Within r2SCAN with HSE06 band edges, dysprosium replacing potassium in K2ZrGe2O7 [C2/c] (remark: further charges may be stable) is found to have a zero-phonon line for hole capture in charge state 0 of 3.39 eV, an E_rel (h⁺ capture at q = 0) of 1.49 eV, an average phonon energy for hole capture in charge state 0 of 53 meV, a lower bound on the HR factor for hole capture at charge 0 of 28.0, a ΔEb (classical, nonradiative hole capture, q = 0) of 0.60 eV and a luminescence peak if a centre of charge 0 captures a hole radiatively of 1.90 eV.
A native oxygen interstitial in AlTaO4 [C2/m] was studied in r2SCAN with HSE06 band edges (remark: further charges may be stable), where its zero-phonon line for hole capture in charge state -2 equals 2.94 eV, its E_rel (h⁺ capture at q = -2) equals 1.32 eV, its average phonon energy for hole capture in charge state -2 equals 46 meV, its lower bound on the HR factor for hole capture at charge -2 equals 28.6, its ΔEb (classical, nonradiative hole capture, q = -2) equals 0.50 eV and its luminescence peak if a centre of charge -2 captures a hole radiatively equals 1.62 eV.
Within r2SCAN with HSE06 band edges, Dy vacancy in DyNbO4 [I41/a] (remark: further charges may be stable) is found to have a zero-phonon line energy E_ZPL for capture of an electron by the defect with charge -2 of 4.15 eV, a relaxation energy E_rel (electron capture, initial charge -2) of 1.76 eV, a mean phonon energy of the q → q − 1 electron-capture transition with q = -2 of 43 meV, a lower bound on the Huang–Rhys factor S for electron capture in charge state -2 of 40.7, a classical barrier for nonradiative electron capture in the -2 charge state of 0.81 eV and a peak photon energy emitted if electron capture by the -2 charge state is radiative of 2.39 eV.
Interstitial Hf in pyrochlore La2Hf2O7 [Fd-3m] was studied in r2SCAN with HSE06 band edges (remark: further charges may be stable), where its zero-phonon line for hole capture in charge state +3 equals 4.07 eV, its E_rel (h⁺ capture at q = +3) equals 0.80 eV, its average phonon energy for hole capture in charge state +3 equals 63 meV, its lower bound on the HR factor for hole capture at charge +3 equals 12.7, its ΔEb (classical, nonradiative hole capture, q = +3) equals 3.32 eV and its luminescence peak if a centre of charge +3 captures a hole radiatively equals 3.27 eV.
A potassium vacancy in K2(OH)Br [P21/m] (reduced coordinates (0.2, 0.25, 0.38), position 2e) was studied in r2SCAN with HSE06 band edges (remark: further charges may be stable), where its zero-phonon line energy E_ZPL for capture of an electron by the defect with charge 0 equals 3.15 eV, its relaxation energy E_rel (electron capture, initial charge 0) equals 1.18 eV, its mean phonon energy of the q → q − 1 electron-capture transition with q = 0 equals 32 meV, its lower bound on the Huang–Rhys factor S for electron capture in charge state 0 equals 36.9, its classical barrier for nonradiative electron capture in the 0 charge state equals 0.82 eV and its peak photon energy emitted if electron capture by the 0 charge state is radiative equals 1.97 eV.
Within r2SCAN with HSE06 band edges, a native sulfur interstitial in Na6MgS4 [P63mc] is found to have a zero-phonon line for hole capture in charge state -1 of 2.52 eV and an E_rel (h⁺ capture at q = -1) of 1.80 eV.
Within r2SCAN with HSE06 band edges, nitrogen replacing oxygen in K3Ge(OH)S3·H2O [P-1] (Wyckoff site 2i, x = 0.46, y = 0.51, z = 0.21) is found to have a zero-phonon line energy E_ZPL for capture of an electron by the defect with charge 0 of 2.70 eV, a relaxation energy E_rel (electron capture, initial charge 0) of 1.59 eV, a mean phonon energy of the q → q − 1 electron-capture transition with q = 0 of 43 meV, a classical barrier for nonradiative electron capture in the 0 charge state of 0.19 eV, a peak photon energy emitted if electron capture by the 0 charge state is radiative of 1.10 eV and an emission FWHM at 300 K for electron capture in charge state 0 of 0.75 eV.
Zirconium replacing lanthanum in NaLaGa4S8 [Fddd] (8a site at (0.12, 0.12, 0.12)) was studied in r2SCAN with HSE06 band edges, where its zero-phonon line for hole capture in charge state 0 equals 2.02 eV, its E_rel (h⁺ capture at q = 0) equals 0.31 eV, its average phonon energy for hole capture in charge state 0 equals 32 meV, its lower bound on the HR factor for hole capture at charge 0 equals 9.8, its ΔEb (classical, nonradiative hole capture, q = 0) equals 2.33 eV and its luminescence peak if a centre of charge 0 captures a hole radiatively equals 1.71 eV.
Lanthanum replacing strontium in Sr2BiV3O11 [P-1] (Wyckoff site 2i, x = 0.15, y = 0.25, z = 0.48) was studied in r2SCAN with HSE06 band edges (remark: further charges may be stable), where its zero-phonon line for hole capture in charge state 0 equals 2.96 eV, its E_rel (h⁺ capture at q = 0) equals 1.01 eV, its average phonon energy for hole capture in charge state 0 equals 72 meV, its lower bound on the HR factor for hole capture at charge 0 equals 14.0, its ΔEb (classical, nonradiative hole capture, q = 0) equals 0.93 eV and its luminescence peak if a centre of charge 0 captures a hole radiatively equals 1.94 eV.
A hydrogen vacancy in C4H4CaO6 [C2/c] (Wyck. 8f, x/a = 0.23, y/b = 0.22, z/c = 0.89) was studied in r2SCAN+rVV10 with HSE06 band edges, where its zero-phonon line for hole capture in charge state -1 equals 3.70 eV, its E_rel (h⁺ capture at q = -1) equals 1.03 eV, its average phonon energy for hole capture in charge state -1 equals 147 meV, its lower bound on the HR factor for hole capture at charge -1 equals 7.0, its ΔEb (classical, nonradiative hole capture, q = -1) equals 1.73 eV and its luminescence peak if a centre of charge -1 captures a hole radiatively equals 2.67 eV.
An indium vacancy in Sc2In4O9 [P-3c1] (Wyckoff 4d, x = 1/3, y = 2/3, z = 0.02) was studied in r2SCAN with HSE06 band edges (remark: further charges may be stable), where its zero-phonon line energy E_ZPL for capture of an electron by the defect with charge -2 equals 2.10 eV, its relaxation energy E_rel (electron capture, initial charge -2) equals 1.14 eV, its mean phonon energy of the q → q − 1 electron-capture transition with q = -2 equals 56 meV, its lower bound on the Huang–Rhys factor S for electron capture in charge state -2 equals 20.5, its classical barrier for nonradiative electron capture in the -2 charge state equals 0.20 eV and its peak photon energy emitted if electron capture by the -2 charge state is radiative equals 0.96 eV.
Within r2SCAN+rVV10 with HSE06 band edges, a tellurium vacancy in Cu2HgSiTe2Se2 [C2] is found to have a zero-phonon line for hole capture in charge state -1 of 0.50 eV, an E_rel (h⁺ capture at q = -1) of 0.01 eV, a luminescence peak if a centre of charge -1 captures a hole radiatively of 0.49 eV and a luminescence band width at 300 K for capture of a hole by the defect with charge -1 of 0.05 eV.
Within r2SCAN with HSE06 band edges, nitrogen replacing oxygen in Cs2SO4 [Pnma] (4c lattice site at (0.2, 0.25, 0.45) in reduced coordinates) is found to have a zero-phonon line energy E_ZPL for capture of an electron by the defect with charge 0 of 3.77 eV, a relaxation energy E_rel (electron capture, initial charge 0) of 1.29 eV, a mean phonon energy of the q → q − 1 electron-capture transition with q = 0 of 83 meV, a classical barrier for nonradiative electron capture in the 0 charge state of 1.19 eV, a peak photon energy emitted if electron capture by the 0 charge state is radiative of 2.47 eV and an emission FWHM at 300 K for electron capture in charge state 0 of 0.80 eV.
A hafnium vacancy in ordered BaHf0.5Ti0.5O3 [P4mm] was studied in r2SCAN with HSE06 band edges (remark: further charges may be stable), where its zero-phonon line energy E_ZPL for capture of an electron by the defect with charge 0 equals 2.74 eV, its relaxation energy E_rel (electron capture, initial charge 0) equals 1.01 eV, its mean phonon energy of the q → q − 1 electron-capture transition with q = 0 equals 93 meV, its lower bound on the Huang–Rhys factor S for electron capture in charge state 0 equals 10.9, its classical barrier for nonradiative electron capture in the 0 charge state equals 0.75 eV and its peak photon energy emitted if electron capture by the 0 charge state is radiative equals 1.73 eV.
Vanadium replacing aluminum in Al7BN8 [Cm] (Wyckoff position 4b at (0.34, 0.24, 0.17)) was studied in r2SCAN with HSE06 band edges, where its zero-phonon line for hole capture in charge state 0 equals 2.61 eV, its E_rel (h⁺ capture at q = 0) equals 0.80 eV, its average phonon energy for hole capture in charge state 0 equals 84 meV, its lower bound on the HR factor for hole capture at charge 0 equals 9.5 and its luminescence peak if a centre of charge 0 captures a hole radiatively equals 1.80 eV.
A sodium vacancy in burpalite (Na2CaZrSi2O7F2) (reduced coordinates (0.11, 0.07, 0.12), position 4e) was studied in r2SCAN with HSE06 band edges (remark: further charges may be stable), where its zero-phonon line energy E_ZPL for capture of an electron by the defect with charge 0 equals 4.72 eV, its relaxation energy E_rel (electron capture, initial charge 0) equals 1.51 eV, its mean phonon energy of the q → q − 1 electron-capture transition with q = 0 equals 79 meV, its lower bound on the Huang–Rhys factor S for electron capture in charge state 0 equals 19.2, its classical barrier for nonradiative electron capture in the 0 charge state equals 1.71 eV and its peak photon energy emitted if electron capture by the 0 charge state is radiative equals 3.21 eV.
Within r2SCAN+rVV10 with HSE06 band edges, cerium replacing vanadium in V2O5 [Pnma] (4c lattice site at (0.07, 0.25, 0.11) in reduced coordinates) is found to have a zero-phonon line for hole capture in charge state -1 of 1.84 eV, an E_rel (h⁺ capture at q = -1) of 0.87 eV, an average phonon energy for hole capture in charge state -1 of 45 meV, a ΔEb (classical, nonradiative hole capture, q = -1) of 0.27 eV, a luminescence peak if a centre of charge -1 captures a hole radiatively of 0.98 eV and a luminescence band width at 300 K for capture of a hole by the defect with charge -1 of 0.56 eV.
Carbon replacing nitrogen in BN [F-43m] was studied in HSE06 (remark: further charges may be stable), where its zero-phonon line energy E_ZPL for capture of an electron by the defect with charge 0 equals 4.69 eV, its relaxation energy E_rel (electron capture, initial charge 0) equals 0.68 eV, its mean phonon energy of the q → q − 1 electron-capture transition with q = 0 equals 138 meV, its lower bound on the Huang–Rhys factor S for electron capture in charge state 0 equals 4.9, its classical barrier for nonradiative electron capture in the 0 charge state equals 5.86 eV and its peak photon energy emitted if electron capture by the 0 charge state is radiative equals 4.01 eV.
Within r2SCAN+rVV10 with HSE06 band edges, oxygen replacing antimony in ordered AlSb0.5As0.5 [P-4m2] is found to have a zero-phonon line energy E_ZPL for capture of an electron by the defect with charge 0 of 1.01 eV.
Within r2SCAN+rVV10 with HSE06 band edges, an aluminum vacancy in AlICl6 [P21] is found to have a zero-phonon line energy E_ZPL for capture of an electron by the defect with charge 0 of 2.12 eV, a relaxation energy E_rel (electron capture, initial charge 0) of 0.27 eV, a mean phonon energy of the q → q − 1 electron-capture transition with q = 0 of 30 meV, a lower bound on the Huang–Rhys factor S for electron capture in charge state 0 of 8.8, a classical barrier for nonradiative electron capture in the 0 charge state of 3.22 eV and a peak photon energy emitted if electron capture by the 0 charge state is radiative of 1.86 eV.
Within r2SCAN+rVV10 with HSE06 band edges, nitrogen replacing sulfur in ordered BaSe0.8S0.2 [Immm] is found to have a zero-phonon line for hole capture in charge state -1 of 1.76 eV, an E_rel (h⁺ capture at q = -1) of 0.63 eV, an average phonon energy for hole capture in charge state -1 of 15 meV, a lower bound on the HR factor for hole capture at charge -1 of 42.0, a ΔEb (classical, nonradiative hole capture, q = -1) of 0.51 eV and a luminescence peak if a centre of charge -1 captures a hole radiatively of 1.14 eV.
Aluminum replacing tin in ordered Sn0.25Ge0.75O2 [Immm] was studied in DD-RSH-CAM (remark: further charges may be stable), where its zero-phonon line energy E_ZPL for capture of an electron by the defect with charge 0 equals 2.80 eV, its relaxation energy E_rel (electron capture, initial charge 0) equals 1.58 eV, its mean phonon energy of the q → q − 1 electron-capture transition with q = 0 equals 62 meV, its lower bound on the Huang–Rhys factor S for electron capture in charge state 0 equals 25.4, its classical barrier for nonradiative electron capture in the 0 charge state equals 0.24 eV and its peak photon energy emitted if electron capture by the 0 charge state is radiative equals 1.22 eV.
Gadolinium replacing silicon in zinc-blende Ge0.5Si0.5 [F-43m] was studied in r2SCAN with HSE06 band edges, where its zero-phonon line for hole capture in charge state -1 equals 0.58 eV, its E_rel (h⁺ capture at q = -1) equals 0.27 eV, its average phonon energy for hole capture in charge state -1 equals 17 meV, its lower bound on the HR factor for hole capture at charge -1 equals 15.3, its ΔEb (classical, nonradiative hole capture, q = -1) equals 0.09 eV and its luminescence peak if a centre of charge -1 captures a hole radiatively equals 0.32 eV.
Within r2SCAN with HSE06 band edges, iron replacing zinc in 8H-ZnS [P63mc] (2b position, fractional coordinates 1/3, 2/3, 0.12) is found to have a zero-phonon line energy E_ZPL for capture of an electron by the defect with charge +1 of 2.29 eV, a relaxation energy E_rel (electron capture, initial charge +1) of 0.27 eV, a mean phonon energy of the q → q − 1 electron-capture transition with q = +1 of 36 meV, a lower bound on the Huang–Rhys factor S for electron capture in charge state +1 of 7.5, a classical barrier for nonradiative electron capture in the +1 charge state of 3.76 eV and a peak photon energy emitted if electron capture by the +1 charge state is radiative of 2.02 eV.
Within r2SCAN with HSE06 band edges, cobalt replacing zinc in Li3Zn2SbO6 [C2/m] is found to have a zero-phonon line energy E_ZPL for capture of an electron by the defect with charge +2 of 3.71 eV, a relaxation energy E_rel (electron capture, initial charge +2) of 0.83 eV, a mean phonon energy of the q → q − 1 electron-capture transition with q = +2 of 70 meV, a lower bound on the Huang–Rhys factor S for electron capture in charge state +2 of 11.9, a classical barrier for nonradiative electron capture in the +2 charge state of 2.47 eV and a peak photon energy emitted if electron capture by the +2 charge state is radiative of 2.87 eV.
Al vacancy in Al2GeO4F2 [Pnma] was studied in r2SCAN with HSE06 band edges, where its zero-phonon line energy E_ZPL for capture of an electron by the defect with charge -2 equals 2.53 eV, its relaxation energy E_rel (electron capture, initial charge -2) equals 1.29 eV, its mean phonon energy of the q → q − 1 electron-capture transition with q = -2 equals 74 meV, its lower bound on the Huang–Rhys factor S for electron capture in charge state -2 equals 17.3, its classical barrier for nonradiative electron capture in the -2 charge state equals 0.30 eV and its peak photon energy emitted if electron capture by the -2 charge state is radiative equals 1.25 eV.
Within r2SCAN with HSE06 band edges, an oxygen vacancy in xenotime-type ScPO4 is found to have a zero-phonon line energy E_ZPL for capture of an electron by the defect with charge +2 of 3.56 eV.
Nitrogen on the oxygen site in Sm2O2(CN2) [P-3m1] was studied in r2SCAN with HSE06 band edges, where its zero-phonon line energy E_ZPL for capture of an electron by the defect with charge 0 equals 3.50 eV, its relaxation energy E_rel (electron capture, initial charge 0) equals 0.82 eV, its mean phonon energy of the q → q − 1 electron-capture transition with q = 0 equals 52 meV, its lower bound on the Huang–Rhys factor S for electron capture in charge state 0 equals 15.7, its classical barrier for nonradiative electron capture in the 0 charge state equals 2.18 eV and its peak photon energy emitted if electron capture by the 0 charge state is radiative equals 2.68 eV.
Within r2SCAN+rVV10 with HSE06 band edges, Cl on O's site in Sn2(SO4)3 [P-1] (site 2i at 0.32 0.39 0.86) is found to have a zero-phonon line energy E_ZPL for capture of an electron by the defect with charge 0 of 2.50 eV, a relaxation energy E_rel (electron capture, initial charge 0) of 1.49 eV, a mean phonon energy of the q → q − 1 electron-capture transition with q = 0 of 56 meV, a classical barrier for nonradiative electron capture in the 0 charge state of 0.17 eV, a peak photon energy emitted if electron capture by the 0 charge state is radiative of 1.00 eV and an emission FWHM at 300 K for electron capture in charge state 0 of 0.76 eV.
C on As's site in Ca3AsN [Pnma] was studied in r2SCAN with HSE06 band edges, where its zero-phonon line energy E_ZPL for capture of an electron by the defect with charge 0 equals 1.13 eV, its relaxation energy E_rel (electron capture, initial charge 0) equals 0.41 eV, its mean phonon energy of the q → q − 1 electron-capture transition with q = 0 equals 39 meV, its lower bound on the Huang–Rhys factor S for electron capture in charge state 0 equals 10.6, its classical barrier for nonradiative electron capture in the 0 charge state equals 0.31 eV and its peak photon energy emitted if electron capture by the 0 charge state is radiative equals 0.71 eV.
Platinum replacing molybdenum in molybdenite (MoS2) [P63/mmc] was studied in HSE06, where its zero-phonon line energy E_ZPL for capture of an electron by the defect with charge 0 equals 0.77 eV, its relaxation energy E_rel (electron capture, initial charge 0) equals 0.15 eV, its mean phonon energy of the q → q − 1 electron-capture transition with q = 0 equals 25 meV, its lower bound on the Huang–Rhys factor S for electron capture in charge state 0 equals 5.9, its classical barrier for nonradiative electron capture in the 0 charge state equals 0.65 eV and its peak photon energy emitted if electron capture by the 0 charge state is radiative equals 0.62 eV.
Within r2SCAN with HSE06 band edges, Se on P's site in HgPbP14 [Pnma] (site 8d at 0.14 0.05 0.14) (remark: further charges may be stable) is found to have a zero-phonon line for hole capture in charge state -1 of 1.46 eV, an E_rel (h⁺ capture at q = -1) of 0.42 eV, an average phonon energy for hole capture in charge state -1 of 14 meV, a lower bound on the HR factor for hole capture at charge -1 of 30.5, a ΔEb (classical, nonradiative hole capture, q = -1) of 0.65 eV and a luminescence peak if a centre of charge -1 captures a hole radiatively of 1.04 eV.